tungsten(IV) telluride, free-standing 2D crystal, two layers, turned 180°, Te over W; LDA; E_vac − E_CBM 3.18 eV
TlK₃S₂ [Pn3̄m, No. 224]; r²SCAN; average volume per atom 33.3 A^3/atom
KO₃Br [R3m, No. 160]; GGA-PBEsol; hole effective mass (harmonic mean over directions) 1.353 m0
UO2(SO3) [P21/m]; r2SCAN+rVV10; crystal density 5.64 g/cm³; energy relative to competing phases 83 meV atom⁻¹; cohesive energy (E_coh) 5.70 eV atom⁻¹
RbCo5In6 [P6/mmm], double counting: fixed, kelvin: 600; PBEsol+DMFT at 600 K with a fixed double counting; magnetic-ion contribution to the states at the poorer edge of the DMFT gap (0 if there is no gap or a wide band sets it) 0.0 %
NaTlSe2 [R-3m]; MACE-MPA-0+D3(BJ) (machine-learned potential); frequency of the lowest Γ-point optical mode (negative values denote imaginary frequencies) 68.09 cm⁻¹
zinc-blende BeS [F-43m]; revTPSS; average volume per atom 14.5 A^3/atom
RhCuAl2 [P3m1]; WC (remark: doubtful); DOS within ~0.2 eV of EF 0.462 states/eV per atom